SbSeBr (space group #156) / MACE-MPA-0+D3(BJ) (machine-learned potential) / unit-cell volume (Z = 1): 91.55 Å³
AgBr4 (space group #12) / rev-vdW-DF2 / unit-cell volume (Z = 4): 678.4 Å³ / volume per atom: 33.92 Å³
zincblende CoN / r2SCAN / unit-cell volume: 76.88 Å³ / number of atoms in the cell: 8 / volume per atom: 9.610 Å³
TiTaMnFe (space group #216) / r2SCAN / unit-cell volume: 214.7 Å³ / number of formula units Z: 4
Sr2HfNbO6 (space group #87) / SevenNet-0 (machine-learned potential) / unit-cell volume (20 atoms): 274.9 Å³
NaLiTlSb (space group #160) / PBEsol (remark: doubtful: it relaxed to a cell whose proportions differ from the given one's by over 8%) / unit-cell volume (hexagonal axes): 326.3 Å³ / number of atoms in the cell: 12
Ca3ZrO5 (space group #12) / r2SCAN / unit-cell volume (Z = 8): 1072 Å³ / volume per atom: 14.89 Å³
ordered Zr0.5Ti0.5Ge (space group #51) / PBEsol / unit-cell volume: 137.2 Å³ / number of atoms in the cell: 8
BAs (space group #225) / WC / unit-cell volume (Z = 4): 96.71 Å³
Na2YScTe4 (space group P2/m) / HSE06 / unit-cell volume (8 atoms): 242.5 Å³
NaCdAs (space group #129) / r²SCAN+rVV10 / unit-cell volume: 139.0 Å³ / number of atoms in the cell: 6 / volume per atom: 23.17 Å³
AlB2-type TaB2 / HSE06 / unit-cell volume: 27.12 Å³ / number of atoms in the cell: 3 / volume per atom: 9.040 Å³